{"formula": "Tl3PaF8", "sg": "#221", "xc": "HSE", "theoretical least direct gap [eV]": 4.42}
{"formula": "Dy4Zr3O12", "sg": "#2", "xc": "r²SCAN", "volume [Å³/atom]": 13.2}
{"formula": "MgZn3S4", "sg": "P-43m", "case": "Zn vacancy", "xc": "r2SCAN with HSE06 band edges", "remark": "further charges may be stable", "transition level above valence band (+3/+2) [eV]": 0.20, "transition level below conduction band (+3/+2) [eV]": 3.37, "transition level above valence band (+2/0) [eV]": 0.63, "transition level below conduction band (+2/0) [eV]": 2.94, "transition level above valence band (-1/-2) [eV]": 1.56, "transition level below conduction band (-1/-2) [eV]": 2.00}
{"formula": "Ba4YRe2O12", "sg": "#166", "xc": "r²SCAN", "plasma frequency [eV]": 0.77, "rms Fermi velocity [×10⁵ m/s]": 1.18, "resistivity times mean free path [×10⁻¹⁶ Ω m²]": 105, "lowest plasma frequency [eV]": 0.70, "highest plasma frequency [eV]": 0.81, "resistivity times mean free path along best axis [×10⁻¹⁶ Ω m²]": 101}
{"formula": "BaLaAgSeS2", "sg": "#63", "xc": "r2SCAN+rVV10 and r2SCAN", "strongest infrared line [cm-1]": 154, "strongest infrared line's intensity [km/mol]": 522, "total infrared intensity [km/mol]": 1863, "highest polar longitudinal frequency [cm-1]": 263}
{"formula": "Mg19GeSe6S14", "sg": "#87", "xc": "evGW0", "theoretical band gap [eV]": 3.47}
{"formula": "WCuSi", "sg": "#62", "xc": "r²SCAN", "density [g/cm³]": 11.68, "energy above competing phases [meV/atom]": 159, "cohesive energy [eV/atom]": 5.51, "states at Fermi level [per eV per atom]": 0.58}
{"formula": "Mn3O4 (trimanganese tetraoxide)", "sg": "#141", "measured": "saturation moment per atom = 0.264 μB (body-centred tetragonal)", "xc": "r2SCAN+U", "net moment [μB/atom]": 0.00}
{"formula": "Y2Ag2Te", "sg": "#187", "case": "on the lattice of Y2Cu2Te", "xc": "r²SCAN", "lowest optical phonon at the zone centre (negative if imaginary) [cm⁻¹]": -90.26}
{"formula": "Y5TiAs6", "sg": "#12", "xc": "r²SCAN", "permittivity at 633 nm (ε1)": 9.1, "permittivity at 633 nm (ε2)": 12}
{"formula": "Ta4SiSe8", "sg": "#216", "xc": "r²SCAN", "interband ε2 (0.5 eV)": 5.4, "interband ε2 (0.75 eV)": 1.2, "interband ε2 (1 eV)": 8.4, "interband ε2 (1.25 eV)": 6.1, "interband ε2 (1.5 eV)": 1.6, "interband ε2 (2 eV)": 9.4}
{"formula": "hexagonal MoSe2 (0001) covered by rhombohedral RbTmS2 (10-14)", "xc": "r2SCAN+rVV10", "work of separation [J/m²]": 0.333, "shortest distance across [Å]": 3.48, "interface dipole [eV]": -0.412}